Calculated properties

cubic gallium nitride, at T = 300 K by DFT (r2SCAN) => cubic forces at classical thermal displacements percent of harmonic 15, four phonon percent of heat carrying phonons scattering 6, tunnelling percent of conductivity 1
BaNb2O6 [C2/m], at 600 K by DFT (r2SCAN) => cubic forces at classical thermal displacements percent of harmonic 21, four phonon percent of heat carrying phonons scattering 19, tunnelling percent of conductivity 23
AlB2-type ScB2 [P6/mmm], at 300 K by DFT (r2SCAN) => cubic forces at classical thermal displacements percent of harmonic 13, four phonon percent of heat carrying phonons scattering 2, tunnelling percent of conductivity 0.00
β-calcium tetraborate, at T = 600 K by DFT (r2SCAN) => cubic forces at classical thermal displacements percent of harmonic 14, four phonon percent of heat carrying phonons scattering 13, tunnelling percent of conductivity 20
tetragonal Zr<sub>2</sub>Pt<sub>2</sub>GaBi [I-42d], at T = 300 K by DFT (r2SCAN) => cubic forces at classical thermal displacements percent of harmonic 14, four phonon percent of heat carrying phonons scattering 3, tunnelling percent of conductivity 2
rhombohedral Sc<sub>3</sub>GaO<sub>6</sub> [R-3], at T = 600 K by DFT (r2SCAN) => cubic forces at classical thermal displacements percent of harmonic 19, four phonon percent of heat carrying phonons scattering 5, tunnelling percent of conductivity 18
α-sodium aluminate, at T = 300 K by DFT (r2SCAN) => cubic forces at classical thermal displacements percent of harmonic 13, four phonon percent of heat carrying phonons scattering 7, tunnelling percent of conductivity 1
cubic TiMnNiAl [F-43m], at T = 600 K by DFT (r2SCAN) => cubic forces at classical thermal displacements percent of harmonic 14, four phonon percent of heat carrying phonons scattering 10, tunnelling percent of conductivity 1